Simulation summary

Cu₂Pt₈Fe (C2/m) | r2SCAN meta-GGA | calculated band gap including spin-orbit coupling 0.00 eV
VCs₃S₄ (Pnma) | r2SCAN+rVV10 | Pugh's ratio B/G 2.88 | longitudinal sound velocity 2.86 km s⁻¹ | transverse speed of sound 1.39 km s⁻¹ | mean acoustic wave velocity 1.56 km s⁻¹ | Debye temperature TD 144 K | theoretical minimum κL 0.30 W m⁻¹ K⁻¹
cristobalite-like boron orthophosphate, Be-on-B substitution (BeB) | HSE06 hybrid DFT (remark: further charges may be stable) | charge-state transition level (0/-1) referenced to the VBM 1.31 eV | charge-state transition level (0/-1) under the CBM 8.21 eV
Ir₂Ru₃Nb₃ (Pmmm) | r2SCAN meta-GGA | ⟨V_Bader⟩(Nb) 12.5 Å3 | ⟨V_Bader⟩(Ru) 15.7 Å3 | ⟨V_Bader⟩(Ir) 19.0 Å3